{"formula": "orthorhombic CsLiTl2Se2 (cesium lithium thallium selenide)", "sg": "Pmc2_1, orthorhombic", "xc": "r2SCAN+rVV10", "absolute value of eQV_zz/h at the lithium nucleus [MHz]": 0.255, "highest nuclear quadrupole resonance frequency of lithium [MHz]": 0.127}
{"formula": "rhombohedral Ba-Sr-Pd compound Ba2SrPd9", "sg": "R-3m, rhombohedral", "xc": "DFT-r2SCAN", "absolute value of eQV_zz/h at the strontium nucleus [MHz]": 55.7, "highest nuclear quadrupole resonance frequency of strontium [MHz]": 9.29}
{"formula": "tetragonal Sc-Mg-Pd compound Sc2MgPd", "sg": "P4/mmm, tetragonal", "xc": "DFT-r2SCAN", "absolute value of eQV_zz/h at the magnesium nucleus [MHz]": 2.53, "highest nuclear quadrupole resonance frequency of magnesium [MHz]": 0.760, "zz component of the Pd electric-field-gradient tensor in its principal axis system [×10²¹ V/m²]": -3.39, "(Vxx − Vyy)/Vzz at the Pd site": 0.00, "absolute value of eQV_zz/h at the palladium nucleus [MHz]": 54.1, "highest nuclear quadrupole resonance frequency of palladium [MHz]": 16.2}
{"formula": "orthorhombic LiSrSb (lithium strontium antimonide)", "sg": "Pnma, orthorhombic", "xc": "r2SCAN+rVV10", "absolute value of eQV_zz/h at the strontium nucleus [MHz]": 14.0, "highest nuclear quadrupole resonance frequency of strontium [MHz]": 2.31, "zz component of the Sb electric-field-gradient tensor in its principal axis system [×10²¹ V/m²]": 4.20, "(Vxx − Vyy)/Vzz at the Sb site": 0.32, "absolute value of eQV_zz/h at the antimony nucleus [MHz]": 55.2, "highest nuclear quadrupole resonance frequency of antimony [MHz]": 16.2}
{"formula": "rhombohedral Ba2CaMg3F12 (barium calcium magnesium fluoride)", "sg": "R-3m, rhombohedral", "xc": "DFT-r2SCAN", "absolute value of eQV_zz/h at the calcium nucleus [MHz]": 4.25, "highest nuclear quadrupole resonance frequency of calcium [MHz]": 0.912, "zz component of the Mg electric-field-gradient tensor in its principal axis system [×10²¹ V/m²]": 1.21, "(Vxx − Vyy)/Vzz at the Mg site": 0.40, "absolute value of eQV_zz/h at the magnesium nucleus [MHz]": 5.82, "highest nuclear quadrupole resonance frequency of magnesium [MHz]": 1.70}
{"formula": "tetragonal Na2MnGeSe4", "sg": "I-4, tetragonal", "xc": "r2SCAN+rVV10", "absolute value of eQV_zz/h at the germanium nucleus [MHz]": 12.4, "highest nuclear quadrupole resonance frequency of germanium [MHz]": 2.07, "zz component of the Se electric-field-gradient tensor in its principal axis system [×10²¹ V/m²]": 32.5, "(Vxx − Vyy)/Vzz at the Se site": 0.16}
{"formula": "CaMo2O4", "sg": "Cmcm", "xc": "r2SCAN+U", "absolute value of eQV_zz/h at the molybdenum nucleus [MHz]": 4.58, "highest nuclear quadrupole resonance frequency of molybdenum [MHz]": 1.37}
{"formula": "orthorhombic ZrTaC (zirconium tantalum carbide)", "sg": "Pmmn, orthorhombic", "xc": "DFT-r2SCAN", "absolute value of eQV_zz/h at the tantalum nucleus [MHz]": 2173, "highest nuclear quadrupole resonance frequency of tantalum [MHz]": 466, "zz component of the C electric-field-gradient tensor in its principal axis system [×10²¹ V/m²]": -0.43, "(Vxx − Vyy)/Vzz at the C site": 0.71}
{"formula": "LaPd3Bi3", "sg": "P63/m", "xc": "r2SCAN+rVV10", "absolute value of eQV_zz/h at the palladium nucleus [MHz]": 143, "highest nuclear quadrupole resonance frequency of palladium [MHz]": 42.2, "zz component of the Bi electric-field-gradient tensor in its principal axis system [×10²¹ V/m²]": 42.6, "(Vxx − Vyy)/Vzz at the Bi site": 0.94, "absolute value of eQV_zz/h at the bismuth nucleus [MHz]": 434, "highest nuclear quadrupole resonance frequency of bismuth [MHz]": 66.9}
{"formula": "tetragonal La2MgSnN (lanthanum magnesium tin nitride)", "sg": "P4/mmm, tetragonal", "xc": "DFT-r2SCAN", "absolute value of eQV_zz/h at the magnesium nucleus [MHz]": 13.6, "highest nuclear quadrupole resonance frequency of magnesium [MHz]": 4.08, "zz component of the Sn electric-field-gradient tensor in its principal axis system [×10²¹ V/m²]": -11.6, "(Vxx − Vyy)/Vzz at the Sn site": 0.00, "zz component of the N electric-field-gradient tensor in its principal axis system [×10²¹ V/m²]": 4.88, "(Vxx − Vyy)/Vzz at the N site": 0.00}
{"formula": "rhombohedral RbNaAl2Cl8 (rubidium sodium aluminum chloride)", "sg": "R-3, rhombohedral", "xc": "r2SCAN+rVV10", "absolute value of eQV_zz/h at the sodium nucleus [MHz]": 0.208, "highest nuclear quadrupole resonance frequency of sodium [MHz]": 0.104, "zz component of the Al electric-field-gradient tensor in its principal axis system [×10²¹ V/m²]": -0.036, "(Vxx − Vyy)/Vzz at the Al site": 0.00, "absolute value of eQV_zz/h at the aluminum nucleus [MHz]": 0.128, "highest nuclear quadrupole resonance frequency of aluminum [MHz]": 0.038}
{"formula": "tetragonal LaEuTe4 (lanthanum europium telluride)", "sg": "P4mm, tetragonal", "xc": "r2SCAN+rVV10", "absolute value of eQV_zz/h at the europium nucleus [MHz]": 92.3, "highest nuclear quadrupole resonance frequency of europium [MHz]": 27.7}
{"formula": "monoclinic Ca-Ag-Al compound Ca2Ag3Al2", "sg": "C2/m, monoclinic", "xc": "DFT-r2SCAN", "absolute value of eQV_zz/h at the aluminum nucleus [MHz]": 2.40, "highest nuclear quadrupole resonance frequency of aluminum [MHz]": 0.706}
{"formula": "monoclinic NaAlNpO5 (sodium aluminum neptunium oxide)", "sg": "C2/c, monoclinic", "xc": "r2SCAN+U", "absolute value of eQV_zz/h at the aluminum nucleus [MHz]": 2.50, "highest nuclear quadrupole resonance frequency of aluminum [MHz]": 0.663}
{"formula": "Zr3InN", "sg": "Pmmm", "xc": "DFT-r2SCAN", "absolute value of eQV_zz/h at the nitrogen nucleus [MHz]": 1.26, "highest nuclear quadrupole resonance frequency of nitrogen [MHz]": 1.04}
{"formula": "orthorhombic Ni5ZnB2 (nickel zinc boride)", "sg": "Immm, orthorhombic", "xc": "DFT-r2SCAN", "absolute value of eQV_zz/h at the boron nucleus [MHz]": 0.294, "highest nuclear quadrupole resonance frequency of boron [MHz]": 0.150}